Computed values

compound	space group	functional	50 K vibrational entropy [J/(mol K)]	100 K vibrational entropy [J/(mol K)]	200 K vibrational entropy [J/(mol K)]	298 K vibrational entropy [J/(mol K)]	600 K vibrational entropy [J/(mol K)]	1000 K vibrational entropy [J/(mol K)]	observed
HfF4	C2/c	DFT-r2SCAN	6.5	27.0	72.5	110.5	188.5	250.5	standard entropy = 27 cal/(mol K) (monoclinic, 298 K)
rhombohedral Bi₆O₈S	R3̄	DFT-r2SCAN	81	184	348	468	706	892	-
trigonal ordered ZnSe₀.₂S₀.₈	P3m1	DFT-r2SCAN	6.8	20.2	44.2	61.6	94.8	120.0	-
tetragonal spinel LiZnNbO₄	P4₃22	DFT-r2SCAN	7.0	30.1	84.0	131.6	236.6	321.3	-
rhombohedral perovskite CsGeBr₃	-	r2SCAN+rVV10	72.0	138.5	218.0	266.5	353.0	416.5	-
tetragonal ZnSb₂O₆	P4₂/mnm	DFT-r2SCAN	7.2	33.3	98.1	156.6	288.0	396.0	-
orthorhombic MgVF₄	Cmmm	r2SCAN+U	5.4	26.4	78.6	123.0	217.2	291.0	-
trigonal Y₂In₂SeS₃	P3m1	r2SCAN+rVV10	62.4	137.6	250.4	324.0	460.0	560.8	-